We ran AM05 on Fe7Pt8Mn (space group Cmmm) (remark: another spin order may be lower) and found that its magnetic moment is 26.30 μB per formula unit. We ran r2SCAN meta-GGA on Au4Zn3Al5 (space group P-43m) and found that its magnetic moment is 0.00 μB per formula unit. We ran DFT (PBE) on Fe4P (space group Pm-3m) (remark: another spin order may be lower) and found that its magnetic moment is 9.49 μB per formula unit. When KPb2Br5 (space group I4/mcm) is calculated with r²SCAN+rVV10, the magnetic moment is 0.00 μB per formula unit. When Al2Ga2Ti (space group Cmcm) is calculated with r2SCAN meta-GGA, the magnetic moment is 0.00 μB per formula unit. When Ba8Ta7O24 (space group P-3m1) is calculated with r2SCAN meta-GGA, the magnetic moment is 0.00 μB per formula unit. When PtNiF6 (space group P312) is calculated with LDA+U (remark: another spin order may be lower), the magnetic moment is 2.0 μB per formula unit. We ran r²SCAN+rVV10 on monoclinic ScBiO3 and found that its magnetic moment is 0.00 μB per formula unit. We ran r²SCAN+U+rVV10 on YFeAsO6 (space group P-1) and found that its magnetic moment is 0.00 μB per formula unit. When ScGeSe (space group P4/nmm) is calculated with r²SCAN+rVV10, the magnetic moment is 0.00 μB per formula unit. When Li4NiN2 (space group Immm) is calculated with r²SCAN+rVV10 (remark: not the ground state), the magnetic moment is 2.00 μB per formula unit. When FeKS2 (space group P21/c) is calculated with r2SCAN meta-GGA, the magnetic moment is 0.00 μB per formula unit. We ran SCAN on CrI2 (space group P21) and found that its magnetic moment is 0.00 μB per formula unit. We ran DFT-LDA on Mn2ZnSe4 (space group Fd-3m) and found that its magnetic moment is 6.69 μB per formula unit. When MgBaO2 (space group P4/nmm) is calculated with r2SCAN meta-GGA, the magnetic moment is 0.00 μB per formula unit. When NiPd (space group Pm-3m) is calculated with r2SCAN meta-GGA (remark: another spin order may be lower), the magnetic moment is 1.17 μB per formula unit. When Sr3Ru2O7 (space group I4/mmm) is calculated with vdW-DF, the magnetic moment is 3.50 μB per formula unit. When Dy4O7BCl (space group P21/c) is calculated with r²SCAN+rVV10 (remark: 4f moments left out), the magnetic moment is 0.00 μB per formula unit. When Mg3AsN (space group Imma) is calculated with r2SCAN meta-GGA, the magnetic moment is 0.00 μB per formula unit. We ran r2SCAN meta-GGA on ReCrW2B4 (space group Pmm2) and found that its magnetic moment is 0.00 μB per formula unit. When Hf2AsTe2 (space group R-3m) is calculated with r2SCAN meta-GGA, the magnetic moment is 0.00 μB per formula unit. When BiMgY2 (space group P4/mmm) is calculated with r²SCAN+rVV10, the magnetic moment is 0.00 μB per formula unit. We ran r2SCAN meta-GGA on KLi3P (space group P-3m1) and found that its magnetic moment is 0.00 μB per formula unit. We ran DFT (PBEsol) on Bi2CuFeO6 (space group R3) (remark: not the ground state) and found that its magnetic moment is 2.96 μB per formula unit. We ran r2SCAN meta-GGA on PtCo2Fe (space group P4/mmm) and found that its magnetic moment is 7.03 μB per formula unit. We ran rVV10+SOC on CrCo2S4 (space group P-42m) (remark: another spin order may be lower) and found that its magnetic moment is 1.82 μB per formula unit. When AuPd4Mn (space group P-1) is calculated with HSE06 hybrid DFT, the magnetic moment is 0.00 μB per formula unit. When K2CoPd2S4 (space group Fmmm) is calculated with r2SCAN meta-GGA, the magnetic moment is 0.00 μB per formula unit. We ran HSE06 hybrid DFT on AlMg2CuSe4 (space group I-42m) and found that its magnetic moment is 0.00 μB per formula unit. When Sn2Cu4Sr (space group I4/mcm) is calculated with r2SCAN meta-GGA, the magnetic moment is 0.00 μB per formula unit. When CuInHfS4 (space group Imma) is calculated with r²SCAN+rVV10, the magnetic moment is 0.00 μB per formula unit. We ran HSE03 on CoCrLa2O6 (space group R-3) and found that its magnetic moment is 7.0 μB per formula unit.